First-principles data

Formula  Space group  System  Method  Result
hexagonal MgNi2Zn3  P6/mmm, #191  -  HSE06 hybrid DFT  formation energy -0.17 eV atom⁻¹
monoclinic Hf2ZrW3C6  C2/m, #12  neutral W-site vacancy (VW) (site 2 of 2), cell size N_atoms = 24  r2SCAN+SOC  electronic density of states near the Fermi level (within about 0.4 eV) 0.235 states/eV per atom